First-principles data

## La<sub>2</sub>Y<sub>3</sub>Mg<sub>2</sub> (Cmmm, No. 65)
r2SCAN results
mean net atomic charge of La from Bader analysis: 0.25 e
mean net atomic charge of Mg from Bader analysis: -0.83 e

## NbW<sub>2</sub> (Fmmm, No. 69)
r2SCAN results
mean Bader basin volume V<sub>Bader</sub> of Nb: 14.9 Å^3
mean Bader basin volume V<sub>Bader</sub> of W: 17.3 Å^3

## IrGa<sub>3</sub> (P4<sub>2</sub>/mnm, No. 136)
GW (G₀W₀@HSE06) results
Z factor at the valence band edge: 0.77
quasiparticle renormalization factor Z at the CBM: 0.76

## TiFe6Ga6 (Immm)
r2SCAN results
V<sub>zz</sub> at the Ti nucleus: -2.87 ×10²¹ V/m²
Ti-site field-gradient asymmetry parameter: 0.02
absolute value of eQV_zz/h at the titanium nucleus: 17.2 MHz
maximum titanium nuclear quadrupole resonance (NQR) frequency: 3.68 MHz

## Ba<sub>2</sub>IrO<sub>4</sub> (I4/mmm, No. 139)
HSE06 results
remark: doubtful: it includes the strain energy of another functional's geometry
E<sub>form</sub>: -1.90 eV atom⁻¹

## Sb2S2Te, sheet, two layers, parallel, S over Sb
r²SCAN+rVV10 results
CBM depth below vacuum: 4.88 eV

## C5H11GdO8 (P21/m)
r²SCAN+rVV10 shifted to the HSE06 gap results
photon energy at which the direct absorption coefficient reaches 1 μm⁻¹: 6.95 eV
calculated onset energy in excess of the band gap E<sub>g</sub>: 0.13 eV
photon energy at which the direct absorption coefficient reaches 10 μm⁻¹: 7.63 eV
α<sub>dir</sub>(589 nm): 0.00 per μm
limiting efficiency of a 0.5-micrometre-thick solar cell based on the direct absorption spectrum: 0.0 %

## In4PSb3 (Amm2), on the lattice of Ga4PSb3
LDA results
remark: doubtful: the gap is so narrow that the bands may be crossed or inverted
calculated direct band gap: 0.037 eV